Ca2Cu15Ga2 (R-3m) was studied in r2SCAN meta-GGA, where its reflectance at a wavelength of 450 nm equals 63 %, its reflectance at a wavelength of 550 nm equals 68 %, its reflectance at a wavelength of 633 nm equals 72 % and its reflectance at a wavelength of 650 nm equals 74 %.

Within r2SCAN meta-GGA, O9Ru2ScSr3 (P2_1/c) is found to have a minimum ruthenium–oxygen bond distance d_min of 1.93 Å, a minimum scandium–oxygen bond distance d_min of 2.07 Å and a minimum strontium–oxygen bond distance d_min of 2.53 Å.

CuIr3Y2 (R-3m) was studied in r2SCAN meta-GGA, where its Bader partial charge averaged over Y sites equals 1.68 e, its Bader partial charge averaged over Ir sites equals -1.10 e and its Bader partial charge averaged over Cu sites equals -0.06 e.

a film of 1T-PdTe2(0001) on rhombohedral RbPrSe2(10-14) was studied in r2SCAN+rVV10 (remark: this method failed a lab check: work of separation), where its ideal work of separation equals 0.369 J m-2.

1L-SnS/1L-BiITe was studied in r2SCAN+rVV10, where its binding energy per unit area equals 16.18 meV/Å^2, its vdW gap width equals 3.414 Å and its dipole-induced potential step at the interface equals -0.012 eV.

Within r2SCAN+rVV10, CaCuTe3V (P2_1/m) (300 K) is found to have a phononic part of the thermal conductivity for heat flow along the crystallographic a axis of 0.86 W/m·K, a b-axis lattice thermal conductivity of 1.7 W/m·K and a lattice thermal conductivity along the c axis of 0.83 W/m·K.

Cl4Cs2F2Mn (I4/mmm) was studied in r2SCAN+U+rVV10, where its effective mass of holes in the a–b plane equals 1.0 m_e.

Within r2SCAN meta-GGA, AlPt (C2/m) is found to have an interband part of Im ε(ω) at a photon energy of 0.5 eV of 21, an interband part of Im ε(ω) at a photon energy of 0.75 eV of 20, an interband part of Im ε(ω) at a photon energy of 1 eV of 15, an interband part of Im ε(ω) at a photon energy of 1.25 eV of 13, an interband part of Im ε(ω) at a photon energy of 1.5 eV of 16 and an interband part of Im ε(ω) at a photon energy of 2 eV of 16.

Within HSE06 hybrid DFT, N8Na4Pu3W (C2/m) is found to have a computed band gap in one spin channel of 2.84 eV.

Co2Ni (I4/mmm) was studied in r2SCAN meta-GGA, where its shear modulus of elasticity equals 107 GPa, its Young's modulus E equals 275 GPa, its Poisson's ratio ν equals 0.29, its theoretical density equals 9.13 g/cm^3, its hydrostatic bulk modulus equals 213 GPa and its universal elastic anisotropy index equals 1.0.

Within r2SCAN meta-GGA, InSe3 (P1) is found to have a r2SCAN band gap without spin-orbit coupling of 0.93 eV.

a film of hexagonal WC(10-10) on orthorhombic BaTiO3(100) was studied in r2SCAN+rVV10 (remark: this method failed a lab check: work of separation), where its ideal work of separation equals 1.49 J m-2.

Within r2SCAN meta-GGA, AgAuGa2O4 (P-6m2) (300 K) is found to have a κ_L along a in a single 100 nm grain of 14 W/m·K, a grain-interior phonon thermal conductivity parallel to b at 100 nm grain size of 14 W/m·K and a grain-interior phonon thermal conductivity parallel to c at 100 nm grain size of 9.0 W/m·K.

InMn2O6W (P1) was studied in r2SCAN+U, where its theoretical density equals 7.08 g/cm^3 and its formation energy ΔE_cp relative to the most competing phases equals 59 meV per atom.

Cu4Sc3Sn4 (Immm) was studied in r2SCAN meta-GGA, where its mean atomic volume equals 18.8 Å³ per atom.

BaRh2Si2 (I4/mmm) was studied in r2SCAN meta-GGA, where its mean atomic volume equals 20.6 Å³ per atom.

Within r2SCAN+rVV10, C5H9LiO2 (P2_1/c) is found to have a bulk modulus of 13 GPa.

Within PBEsol+DMFT, ordered TiAuAl1.5Ga0.5 (Fmmm) is found to have a maximum long-time d-shell magnetic moment in the paramagnetic phase of 0.168 μB, a maximum short-time (τ = 0) d-shell moment of 1.664 μB and a quasiparticle mass renormalisation of 1.155.

spinel CdO4Rh2 was studied in r2SCAN+U, where its E_form equals -1.13 eV per atom.

Within r2SCAN meta-GGA, GdO16V4Y3 (C222) is found to have a vib. free energy (50 K) of 72 meV per atom, a vib. free energy (100 K) of 70 meV per atom, a vib. free energy (200 K) of 61 meV per atom, a vib. free energy (298 K) of 45 meV per atom, a vib. free energy (600 K) of -41 meV per atom and a vib. free energy (1000 K) of -209 meV per atom.

Within HSE06 hybrid DFT, KCaMoF6 (P-31c) is found to have a largest sphere-integrated Mo moment magnitude of 1.76 μB.

Zr2TaTe6 (C2/m) was studied in the RPA on formation and cohesion (on r2SCAN's orbitals), where its cohesive energy E_coh from ACFDT-RPA equals 4.46 eV per atom.

Gd5O4(SeO3)2Br3 (C2/m) was studied in r2SCAN meta-GGA, where its hull distance equals 0.0 meV per atom, its cohesive energy equals 5.57 eV per atom and its theoretical density equals 6.44 g/cm^3.

Within r2SCAN meta-GGA, Cr2Ni5Rh2 (C2/m) is found to have a computed electronic band gap of 0.00 eV.

Within HSE06+SOC, hole transport in alpha-N2SZr2 is found to have a peak τ-scaled power factor σS²/τ at 600 K under the constraint abs(S) ≥ 100 μV K⁻¹ of 8.4 ×10¹⁰ W/(m K² s) and a peak τ-scaled power factor σS²/τ at 900 K under the constraint abs(S) ≥ 100 μV K⁻¹ of 18 ×10¹⁰ W/(m K² s).

Within r2SCAN meta-GGA, BeMgP4Sn2 (I-4) (600 K) is found to have a κ_L along a in a single 100 nm grain of 4.6 W/m·K, a grain-interior phonon thermal conductivity parallel to b at 100 nm grain size of 4.6 W/m·K and a grain-interior phonon thermal conductivity parallel to c at 100 nm grain size of 4.3 W/m·K.

Within r2SCAN+D3(BJ)-ATM, SbTiZr2 (P4/mmm) is found to have a density of states N(E) averaged over approximately E_F ± 0.2 eV of 0.978 states/eV per atom and a mean carrier speed at the Fermi energy of 3.457 10⁵ m/s.

ruarsite (AsRuS) was studied in r2SCAN meta-GGA, where its magnetic moment per atom equals 0.00 Bohr magnetons per atom.

Ca4CdSe5 (R-3m) was studied in r2SCAN+rVV10 shifted to the HSE06 gap, where its long-wavelength index of refraction equals 2.38, its optical permittivity ε_opt equals 5.66, its refractive index at 589 nm equals 2.52, its birefringence Δn at long wavelengths equals 0.011, its birefringence at a wavelength of 589 nm equals 0.011 and its Abbe number (ν_d) equals 13.

Within r2SCAN with HSE06 band edges, interstitial Mg in beta-MgMoO4 (C2/m) (remark: further charges may be stable) is found to have a (2+/1+) thermodynamic transition level above the valence band edge of 3.25 eV and a (2+/1+) thermodynamic transition level below the conduction band edge of 1.94 eV.

Ba2S6ScU (P2_1/c) was studied in r2SCAN+rVV10, where its hull distance equals 0.0 meV per atom, its cohesive energy equals 5.50 eV per atom, its theoretical density equals 4.84 g/cm^3 and its formation energy E_f calculated with spin–orbit coupling (SOC) equals -2.200 eV per atom.

Within r2SCAN meta-GGA, Co2NiSc3Sn3 (P-62m) is found to have an E_form of -0.51 eV per atom.